Calculated properties

| compound | symmetry | system | theory | remark | result |
|---|---|---|---|---|---|
| LaMgPd4Sn2 | R-3m | - | r²SCAN | - | shear modulus μ 34.2 GPa; modulus of elasticity in tension 92.3 GPa; Poisson coefficient 0.35; crystal density 8.73 g/cm^3; hydrostatic bulk modulus 98.7 GPa; universal elastic anisotropy (AU) 0.24 |
| BeSiAsP | Cc | Si vacancy, in the growth that favours it most | r2SCAN with HSE06 band edges | further charges may be stable | formation energy with the Fermi level at midgap 2.61 eV |
| SrAgIn | Imm2 | - | r²SCAN | - | calculated band gap 0.00 eV |
| IrHfSr2O6 | C2/m, #12 | - | GGA-PBEsol | - | minimum optical phonon frequency ω_min at the Γ point (imaginary modes negative) 50.73 cm-1 |
| Co3Zn2O8 | P63mc, #186 | - | r2SCAN+U | - | bulk modulus 179 GPa |
| Cr2GaAgO8 | P-3, #147 | - | r²SCAN | - | mean atoms-in-molecules (AIM) charge on Ag 0.82 e; mean atoms-in-molecules (AIM) charge on Ga 2.12 e; mean atoms-in-molecules (AIM) charge on Cr 2.23 e; mean atoms-in-molecules (AIM) charge on O -0.92 e |
| Ir (111)/orthorhombic perovskite-structured YAlO3 (100) | - | - | r2SCAN+rVV10 | this method failed a lab check: a work of adhesion's change between two substrates | ideal work of separation 1.44 J m⁻²; interfacial work of adhesion (bounded above by 2γ of the metal) 1.44 J m⁻²; equilibrium contact angle 120 deg |
| BaSi2O5 | C2/c, #15 | vacancy on the barium sublattice, site 8f at 0.16 0.45 0.44, in the growth that favours it most | r2SCAN with HSE06 band edges | further charges may be stable | E_f(q = -1, EF = E_VBM) 5.71 eV; E_f(q = -2, EF = E_VBM) 8.20 eV |